DFT results

At the PBEsol level, Nb10SnPb [#12] (-0.75% strain applied along the [100] axis) shows a lowest ω_opt(Γ) (< 0 if imaginary) of 63.51 cm^-1.
According to PET-MAD-S 1.6 (machine-learned potential), ordered Sr0.5Ca0.5O2 [#5] has a lowest ω_opt(Γ) (< 0 if imaginary) of 131.5 cm^-1, a direction-averaged lattice contribution to the thermal conductivity at 300 K of 5.671 W/(m K) and a mean phonon thermal conductivity κph at 300 K, excluding phonon-isotope scattering of 5.692 W/(m K).
According to AM05+SOC, RuAl2 [I4/mmm] (+1.5% uniaxial strain along [001]) has a lowest ω_opt(Γ) (< 0 if imaginary) of 249.6 cm^-1.
According to PBEsol, SrYAl2 [#38] has a lowest ω_opt(Γ) (< 0 if imaginary) of 105.4 cm^-1.
According to LDA, ZnTe [#181] (ε_biax = -2.4% in the (11-20) plane) has a lowest ω_opt(Γ) (< 0 if imaginary) of 42.33 cm^-1.
At the HSE06 level, CrB-type TaB (ε_biax = +1.6% in the (001) plane) shows a lowest ω_opt(Γ) (< 0 if imaginary) of 156.8 cm^-1.
According to PBEsol, La3CoSb [#221] has a lowest ω_opt(Γ) (< 0 if imaginary) of 51.15 cm^-1.
According to MACE-MPA-0 (machine-learned potential), Na2CuAsSe4 [#121] has a lowest ω_opt(Γ) (< 0 if imaginary) of 59.86 cm^-1.
At the PET-MAD-S 1.6 (machine-learned potential) level, V3Cu4 [P6/mmm] shows a lowest ω_opt(Γ) (< 0 if imaginary) of 57.16 cm^-1.
According to PET-OMat-S+D3(BJ) (machine-learned potential), GaCl2I [#12] has a lowest ω_opt(Γ) (< 0 if imaginary) of 33.53 cm^-1.
At the PET-OMAD-S (machine-learned potential) level, LaAlSeS [Pm] (-0.8% biaxial strain in the (001) plane) shows a lowest ω_opt(Γ) (< 0 if imaginary) of 106.8 cm^-1.
At the r²SCAN level, PbAg2SiS3Se [P1] shows a lowest ω_opt(Γ) (< 0 if imaginary) of 32.65 cm^-1.
At the r²SCAN level, MgScAlO4 [Imma] shows a lowest ω_opt(Γ) (< 0 if imaginary) of 157.4 cm^-1.
At the PBEsol level, Ca2H2BrI [#99] (keeping the Sr2H2BrI lattice) shows a lowest ω_opt(Γ) (< 0 if imaginary) of 56.14 cm^-1, a ⟨ε∞⟩ of 4.369, an isotropically averaged refractive index n(λ → ∞) of 2.090 and a Δn (ne − no) of -0.022.
At the PET-OMat-S (machine-learned potential) level, ordered AlP0.5As0.5 [#166] shows a lowest ω_opt(Γ) (< 0 if imaginary) of 72.45 cm^-1.
At the r²SCAN level, α-Zn2V2O7 [C2/c] (-1% uniaxial strain along [001]) shows a lowest ω_opt(Γ) (< 0 if imaginary) of 72.08 cm^-1, a ⟨ε∞⟩ of 4.153 and an isotropically averaged refractive index n(λ → ∞) of 2.038.
At the r²SCAN level, MgZn3S4 [R3m] (on the lattice of MgZn3Se4) shows a lowest ω_opt(Γ) (< 0 if imaginary) of 55.22 cm^-1.
At the MACE-MPA-0 (machine-learned potential) level, YZrTe [#129] shows a lowest ω_opt(Γ) (< 0 if imaginary) of 67.18 cm^-1.
In the lab, HfO2 (monoclinic, P21/c) at ambient pressure shows a thermal conductivity of 1.14 W/(m K). According to PBEsol, monoclinic HfO2 [#14] (external pressure of 2 GPa) has a lowest ω_opt(Γ) (< 0 if imaginary) of 123.9 cm^-1, a direction-averaged lattice contribution to the thermal conductivity at 300 K of 13.32 W/(m K) and a mean phonon thermal conductivity κph at 300 K, excluding phonon-isotope scattering of 13.38 W/(m K).
According to r²SCAN, B2 MnPd [Pm-3m] (+1.8% shear strain between [110] and [001]) (remark: not the ground state) has a lowest ω_opt(Γ) (< 0 if imaginary) of 196.8 cm^-1.
According to PBEsol, SrSeO4 [I41/a] (-0.75% biaxial strain in the (001) plane) has a lowest ω_opt(Γ) (< 0 if imaginary) of 102.2 cm^-1, a ⟨ε∞⟩ of 3.217, an isotropically averaged refractive index n(λ → ∞) of 1.794 and a Δn (ne − no) of -0.015.
At the MACE-MPA-0 (machine-learned potential) level, LaZnSi [#194] shows a lowest ω_opt(Γ) (< 0 if imaginary) of 84.26 cm^-1.
At the r²SCAN level, L21 MnCo2Sn (+3% strain along [110], no Poisson relaxation) shows a lowest ω_opt(Γ) (< 0 if imaginary) of 186.7 cm^-1.
At the LDA level, SnGe3 [R-3m] shows a lowest ω_opt(Γ) (< 0 if imaginary) of 40.83 cm^-1.
At the HSE06 level, ScV2N [Cmmm] shows a lowest ω_opt(Γ) (< 0 if imaginary) of 222.4 cm^-1.
At the MACE-MPA-0 (machine-learned potential) level, Cu3AsS4 [Pmn21] (+1% biaxial strain in the (100) plane, other dimensions held) shows a lowest ω_opt(Γ) (< 0 if imaginary) of 59.64 cm^-1.
According to PBEsol, ordered In0.2Ga0.8As [#119] (keeping the InGa4P5 lattice) has a lowest ω_opt(Γ) (< 0 if imaginary) of 30.33 cm^-1.
At the Stillinger-Weber (force field) level, ZnS [#160] (ε_biax = +3% in the (0001) plane) shows a lowest ω_opt(Γ) (< 0 if imaginary) of 60.80 cm^-1.
At the PBEsol level, CdGa4Bi4Se [#160] (keeping the CdGa4Sb4Se lattice) shows a lowest ω_opt(Γ) (< 0 if imaginary) of 17.56 cm^-1.
According to HSE06, T′-La2CuO4 [#139] (-2.25% biaxial strain in (100), no Poisson relaxation) has a lowest ω_opt(Γ) (< 0 if imaginary) of 134.0 cm^-1.
At the PBEsol level, InGa3AlN5 [R3m] (+1.6% biaxial strain in the (0001) plane, other dimensions held) shows a lowest ω_opt(Γ) (< 0 if imaginary) of 68.72 cm^-1.
At the PBEsol level, PdSi2 [#225] (keeping the NiSi2 lattice) shows a lowest ω_opt(Γ) (< 0 if imaginary) of 361.9 cm^-1.